Computed values

Within PBEsol, Ge2NiYZn (#119) is found to have a cell volume V of 164.1 Å³ and a number of atoms in the cell of 10.
BeS (beryllium sulphide) (#129) was studied in PET-MAD-S 1.6+D3(BJ) (machine-learned potential), where its cell volume V equals 63.99 Å³ and its number of atoms in the cell equals 4.
Au3Na (#225) was studied in r2SCAN, where its cell volume V (Z = 4) equals 291.5 Å³.
Ru4Ir3 (P3m1) was studied in CHGNet 0.3.0 (machine-learned potential), where its cell volume V (Z = 2) equals 198.8 Å³.